Simulation summary

compound & symmetry & case & method & result \\
\hline
CdCl3Rb & Pnma, no. 62 & S on the Cl site, site 4c at 0.47 0.25 0.1 & HSE06 hybrid DFT & transition level above valence band (+3/+1) 0.81 eV; transition level below conduction band (+3/+1) 4.30 eV; transition level above valence band (+1/0) 1.97 eV; transition level below conduction band (+1/0) 3.15 eV; transition level above valence band (0/-1) 1.97 eV; transition level below conduction band (0/-1) 3.15 eV \\
Ba2Pt4AgGa3 & P-4m2 & - & r2SCAN meta-GGA & reflectance (450 nm) 43 %; reflectance (550 nm) 50 %; reflectance (633 nm) 56 %; reflectance (650 nm) 56 % \\
Y3IrSn3 & C2/m & 193Ir Mössbauer spectrum & r2SCAN meta-GGA & isomer shift against Ir metal (Ir) 0.23 mm/s \\
film of tetragonal TmOI(001) on cubic KF(100) & - & - & r²SCAN+rVV10 & work of separation 0.200 J/m²; shortest distance across 3.78 Å; interface dipole 0.105 eV \\